DFT results

We ran r²SCAN+rVV10 on monoclinic RhTc2O8 (C2/m, #12) and found that its E above hull is 58 meV/atom, its atomisation energy per atom is 5.12 eV/atom and its theoretical density is 5.09 g/cm3. We ran DFT-LDA on monoclinic TlGaCl2F4 (C2/m, #12) (remark: doubtful: it includes the strain energy of another functional's geometry) and found that its ΔEf is -1.91 eV/atom. We ran r²SCAN+rVV10 with HSE06 band edges on substitutional N on the S site in orthorhombic HgCd2S3 (Cmc2_1, #36) (site 8b at 0.17 0.34 0.12, in the growth that favours it most) and found that its formation energy (charge +2, Fermi level at VBM) is 3.83 eV and its formation energy (charge -1, Fermi level at VBM) is 4.85 eV. We ran r²SCAN+rVV10 on glassy Ge0.26Te0.05Se0.69 (remark: a learned potential made the glass; its conductivities tend to be high) and found that its minimum thermal conductivity κ_min at room temperature from the Cahill model is 0.24 W/(m·K), its Cahill-Pohl minimum thermal conductivity at high temperature is 0.24 W/(m·K), its longitudinal acoustic velocity is 2.07 km/s and its vT is 1.13 km/s. We ran DFT (r2SCAN) on monoclinic Na3PdAs3 (C2/m, #12) and found that its ρλ along the worst axis is 47.2 ×10⁻¹⁶ Ω m². When orthorhombic ordered CdTe0.75S0.25 (Pmn2_1, #31) is calculated with r²SCAN+rVV10, the me* is 0.12 m0. We ran DFT (r2SCAN) on triclinic ZnSnF4 (P1, #1) and found that its calculated SOC-corrected minimum direct gap is 3.80 eV. When monoclinic manganese(II) chromate (MnCrO4) (C2/m, #12) is calculated with hybrid DFT (HSE06), the calculated VBM–CBM gap is 2.23 eV. When holes in orthorhombic uranyl dihydroxide (UO2(OH)2) (Cmce, #64) is calculated with r²SCAN + SOC, the maximum PF/τ at room temperature with a Seebeck coefficient of at least 100 μV/K in magnitude is 7.3 ×10¹⁰ W/(m K² s). When trigonal SrSbBiO6 (P312, #149) (+3% uniaxial strain along [11-20], other dimensions held) is calculated with DFT (PBEsol), the lowest zone-center optical phonon frequency (negative if imaginary) is 103.5 cm^-1, the one-third of the trace of the high-frequency dielectric tensor is 4.123 and the zero-frequency electronic refractive index (directional average) is 2.031. When monoclinic YSbS3 (P2_1/m, #11) is calculated with r²SCAN + SOC (remark: The undoped crystal's own electrons and holes change the coefficient by 10 μV/K or more up to 10¹⁸ per cm³ at 900 K, and the second set's often at heavier doping and lower temperature too. Those values hang on the gap, and on giving electrons and holes the same relaxation time. r2SCAN usually makes a gap too narrow. HSE06 gives these bands a gap of 1.36 eV), the undoped Seebeck coefficient at 600 K in the density-of-states scattering model is 302 μV K⁻¹ and the undoped Seebeck coefficient at 900 K in the density-of-states scattering model is 26 μV K⁻¹. When substitutional N on the O site (next to 2 Ta) in tetragonal barium iron tantalate (Ba2FeTaO6) (P4/mmm, #123) (1 in 24) is calculated with AM05 (remark: not the ground state), the D(E) averaged from about 0.4 eV below to about 0.4 eV above EF is 0.218 states/eV per atom, the spin polarization around the Fermi energy is -33.05 % and the highest spin moment of any atom is 3.342 μ_B. When Ba2Rh2Sn (C2/c) is calculated with DFT (r2SCAN), the plasma frequency ωp is 2.48 eV, the rms electron group velocity at EF is 3.32 ×10⁵ m/s, the ρ·λ is 28.4 ×10⁻¹⁶ Ω m², the ωp,min is 1.89 eV, the maximum plasma energy ħω_p is 3.26 eV and the ρλ along the most favorable axis is 16.9 ×10⁻¹⁶ Ω m². We ran DFT (r2SCAN) on monoclinic LaBiO4 (C2/c, #15) and found that its La root mean square displacement (1D RMSD) at 0 K is 0.032 Å, its Bi root mean square displacement (1D RMSD) at 0 K is 0.028 Å and its O root mean square displacement (1D RMSD) at 0 K is 0.059 Å. When triclinic K2CdSb(SH)S3 (P-1, #2) is calculated with r²SCAN+rVV10, the compression modulus is 23 GPa. We ran DFT (r2SCAN) on rhombohedral BaPdInGa (R3m, #160) and found that its DOS at the Fermi level is 0.76 per eV per atom.